{"compound": "CaMg2AgAu4", "space_group": "R-3m", "method": "r2SCAN meta-GGA", "energy above the convex hull [meV atom⁻¹]": 91, "E_coh per atom [eV atom⁻¹]": 3.26, "electronic DOS g(E_F) [per eV per atom]": 0.31, "Sommerfeld parameter γ from the bare DOS at E_F [mJ/(mol K²)]": 5.92, "density [g/cc]": 10.35, "ΔE_f with SOC [eV atom⁻¹]": -0.500}
{"compound": "Ti4WRh3", "space_group": "P4/mmm", "method": "r2SCAN meta-GGA", "energy above the convex hull [meV atom⁻¹]": 31, "E_coh per atom [eV atom⁻¹]": 6.02, "electronic DOS g(E_F) [per eV per atom]": 0.81, "Sommerfeld parameter γ from the bare DOS at E_F [mJ/(mol K²)]": 15.28, "density [g/cc]": 9.45, "ΔE_f with SOC [eV atom⁻¹]": -0.635}
{"compound": "Ti₄AuIn₃", "space_group": "P4/mmm", "method": "r2SCAN meta-GGA", "energy above the convex hull [meV atom⁻¹]": 21, "E_coh per atom [eV atom⁻¹]": 3.98, "electronic DOS g(E_F) [per eV per atom]": 0.56, "Sommerfeld parameter γ from the bare DOS at E_F [mJ/(mol K²)]": 10.56, "density [g/cc]": 8.21, "ΔE_f with SOC [eV atom⁻¹]": -0.324}
{"compound": "SmTl₃", "space_group": "Pm3̄m", "method": "r2SCAN meta-GGA", "remark": "4f levels left out", "energy above the convex hull [meV atom⁻¹]": 0.0, "electronic DOS g(E_F) [per eV per atom]": 0.47, "Sommerfeld parameter γ from the bare DOS at E_F [mJ/(mol K²)]": 4.40, "density [g/cc]": 11.74, "ΔE_f with SOC [eV atom⁻¹]": -0.396, "measured": "formation enthalpy -37.91 kcal/mol (AuCu3 type, 298 K, DTA)"}
{"compound": "Hf2AlC", "space_group": "R-3m", "method": "r2SCAN meta-GGA", "energy above the convex hull [meV atom⁻¹]": 62, "E_coh per atom [eV atom⁻¹]": 6.71, "electronic DOS g(E_F) [per eV per atom]": 0.24, "Sommerfeld parameter γ from the bare DOS at E_F [mJ/(mol K²)]": 2.32, "density [g/cc]": 9.95, "ΔE_f with SOC [eV atom⁻¹]": -0.734, "measured": "Hf2AlC (P63/mmc): density 9.94 g/cm³ (theoretical density from lattice parameters)"}
{"compound": "Ag₅TeSe₆", "space_group": "C2/m", "method": "r2SCAN meta-GGA", "energy above the convex hull [meV atom⁻¹]": 20, "E_coh per atom [eV atom⁻¹]": 2.73, "electronic DOS g(E_F) [per eV per atom]": 0.52, "Sommerfeld parameter γ from the bare DOS at E_F [mJ/(mol K²)]": 14.8, "density [g/cc]": 7.23, "ΔE_f with SOC [eV atom⁻¹]": -0.073}
{"compound": "Yb2RhRuO6", "space_group": "C2/m", "method": "r2SCAN meta-GGA", "energy above the convex hull [meV atom⁻¹]": 113, "E_coh per atom [eV atom⁻¹]": 5.45, "electronic DOS g(E_F) [per eV per atom]": 0.85, "Sommerfeld parameter γ from the bare DOS at E_F [mJ/(mol K²)]": 20.1, "density [g/cc]": 9.30, "ΔE_f with SOC [eV atom⁻¹]": -2.182}
{"compound": "Hf₂PtAl₃", "space_group": "P6₃/mmc", "method": "r2SCAN meta-GGA", "energy above the convex hull [meV atom⁻¹]": 8, "E_coh per atom [eV atom⁻¹]": 5.69, "electronic DOS g(E_F) [per eV per atom]": 0.56, "Sommerfeld parameter γ from the bare DOS at E_F [mJ/(mol K²)]": 7.92, "density [g/cc]": 10.45, "ΔE_f with SOC [eV atom⁻¹]": -0.824}
{"compound": "LaCuAgSi₂", "space_group": "I4̄m2", "method": "r2SCAN meta-GGA", "energy above the convex hull [meV atom⁻¹]": 35, "E_coh per atom [eV atom⁻¹]": 4.52, "electronic DOS g(E_F) [per eV per atom]": 0.27, "Sommerfeld parameter γ from the bare DOS at E_F [mJ/(mol K²)]": 3.15, "density [g/cc]": 6.60}
{"compound": "Fe₂MoAl", "space_group": "P4/mmm", "method": "r2SCAN meta-GGA", "energy above the convex hull [meV atom⁻¹]": 174, "E_coh per atom [eV atom⁻¹]": 4.67, "electronic DOS g(E_F) [per eV per atom]": 0.67, "Sommerfeld parameter γ from the bare DOS at E_F [mJ/(mol K²)]": 6.36, "density [g/cc]": 7.38}
{"compound": "Ca4PdSn", "space_group": "C2/c", "method": "r2SCAN meta-GGA", "energy above the convex hull [meV atom⁻¹]": 78, "E_coh per atom [eV atom⁻¹]": 3.19, "electronic DOS g(E_F) [per eV per atom]": 0.51, "Sommerfeld parameter γ from the bare DOS at E_F [mJ/(mol K²)]": 7.20, "density [g/cc]": 3.46, "ΔE_f with SOC [eV atom⁻¹]": -0.575}
{"compound": "Sr₃Ir₄Zn₂", "space_group": "C2/m", "method": "r2SCAN meta-GGA", "energy above the convex hull [meV atom⁻¹]": 58, "E_coh per atom [eV atom⁻¹]": 4.41, "electronic DOS g(E_F) [per eV per atom]": 0.64, "Sommerfeld parameter γ from the bare DOS at E_F [mJ/(mol K²)]": 13.59, "density [g/cc]": 9.44, "ΔE_f with SOC [eV atom⁻¹]": -0.311}